First-principles data

According to r²SCAN, intermetallic CoCu₃Al₂ (No. 65) has a lowest ω_opt(Γ) (< 0 if imaginary) of 152.5 cm⁻¹.
According to r2SCAN+rVV10, C₁₀H₉BrO₃ (No. 4) has a mean atoms-in-molecules (AIM) basin volume for C of 9.6 Å^3, a mean atoms-in-molecules (AIM) basin volume for H of 6.5 Å^3, a mean atoms-in-molecules (AIM) basin volume for O of 16.0 Å^3 and a mean atoms-in-molecules (AIM) basin volume for Br of 35.7 Å^3.
According to r2SCAN+U, nickel aluminum iridium oxide (NiAlIrO₆) (No. 163) has a magnetic moment at the Ni site of 1.61 Bohr magnetons, a magnetic moment at the Ir site of -0.72 Bohr magnetons and a magnetic moment at the O site of -0.08 Bohr magnetons.
According to r²SCAN, LiPr4CuO8 (Cmmm) has a NN Cu–O separation of 1.80 Å, a NN Li–O separation of 1.88 Å and a NN Pr–O separation of 2.35 Å.
According to r2SCAN+SOC, electrons in InSrAsO (No. 186) has a Seebeck coefficient S at T = 900 K and doping concentration 1e+18 cm⁻³ of -410 uV/K, a Seebeck coefficient S at T = 900 K and doping concentration 1e+19 cm⁻³ of -222 uV/K and a Seebeck coefficient S at T = 900 K and doping concentration 1e+20 cm⁻³ of -96 uV/K.
According to r2SCAN+SOC, nickel gallium sulfide (NiGaS₂) (No. 115) has a Ni orbital moment for magnetization along the b axis of 0.086 Bohr magnetons and a Ni orbital moment for magnetization along the c axis of 0.057 Bohr magnetons.
At the r2SCAN+rVV10 level, amorphous 31.7Bi₂O₃-27Al₂O₃-41.3HfO₂ (mol%) (remark: a learned potential made the glass) shows a density ρ of 7.431 g cm⁻³, a tensile modulus of 83.510 GPa, a mean cation coordination number of 5.216, a bond length (mean) of 2.091 Å and an E_form of -2.629 eV atom⁻¹.
According to r²SCAN, intermetallic HfTi₆In₅ (No. 71) has a Hf 5d partial density of states at the Fermi level per eV per Hf atom of 0.97, a Ti 3d partial density of states at the Fermi level per eV per Ti atom of 0.93, an In 5s partial density of states at the Fermi level per eV per In atom of 0.013 and an In 5p partial density of states at the Fermi level per eV per In atom of 0.18.
At the r2SCAN+rVV10 level, BaMg2Se3 (Immm) shows a bulk modulus B_0 of 51 GPa.
According to r2SCAN with HSE06 band edges, C on P's site in Sr3(BO3)P (P63/mmc) (in the growth that favours it most) has a defect formation energy of the +2 charge state for E_F at the valence band edge of 2.53 eV, a defect formation energy of the +1 charge state for E_F at the valence band edge of 2.75 eV, a defect formation energy of the 0 charge state for E_F at the valence band edge of 3.71 eV and a defect formation energy of the -1 charge state for E_F at the valence band edge of 5.58 eV.
According to r²SCAN, Zr4AlGe (P4/mcc) has a heat of formation of -0.58 eV atom⁻¹.
At the HSE level, wurtzite-derived orthorhombic SnZnN₂ (No. 33) shows a heat of formation of 0.02 eV atom⁻¹.